First-principles data

Compound	Symmetry	Functional	Distance to the convex hull [meV per atom]	Energy of cohesion [eV/atom]	Mass density [g/cm3]
C4H12CaO10	P-1, triclinic	r2SCAN+rVV10	71	4.50	1.87